Computed values

* GeMgNi2 (#225): MACE-MPA-0 (machine-learned potential) conventional cell volume (Z = 4) 208.4 Å³
* CdS3Zn2 (#44): Stillinger-Weber (force field) conventional cell volume 256.0 Å³, number of formula units Z 2, volume per atom 21.34 Å³
* CdHg4Te5 (I-4): Stillinger-Weber (force field) conventional cell volume 675.1 Å³, number of formula units Z 2
* α-yttrium trialuminide: rev-vdW-DF2 conventional cell volume 156.5 Å³, number of formula units Z 2
* Cu2GaAlS4 (I-42m): GGA-PBEsol conventional cell volume 290.2 Å³, number of formula units Z 2, volume per atom 18.14 Å³
* CHfOSn (#160): r²SCAN conventional cell volume (hexagonal axes, Z = 3) 204.2 Å³
* Bi2Ni4O9 (#4): PBE+U conventional cell volume (30 atoms) 387.0 Å³
* Hf2Ti2CN3 (Cmmm): r²SCAN conventional cell volume (Z = 2) 174.2 Å³, volume per atom 10.89 Å³
* Co2CuO4Sr (#123): SevenNet-l3i5 (machine-learned potential) conventional cell volume 111.3 Å³, number of formula units Z 1, volume per atom 13.91 Å³
* rock-salt ytterbium monosulfide: vdW-DF-cx conventional cell volume (8 atoms) 165.4 Å³
* Hf3Sn2TiZr2 (#69): HSE conventional cell volume 682.0 Å³, number of formula units Z 4
* AgO2Sc (#194): LDA conventional cell volume 104.2 Å³, number of formula units Z 2
* ordered In0.5Ga0.5As (#156): GGA-PBE conventional cell volume 213.7 Å³, number of atoms in the cell 8
* Ge2O8SiZr (#12): LDA conventional cell volume 228.0 Å³, number of formula units Z 2, volume per atom 9.498 Å³
* BiBr2N2V (#38): PBE+D3(BJ) conventional cell volume (Z = 2) 208.5 Å³, volume per atom 17.38 Å³
* CrFeCoCd (F-43m): PET-OMat-S (machine-learned potential) conventional cell volume 233.9 Å³, number of formula units Z 4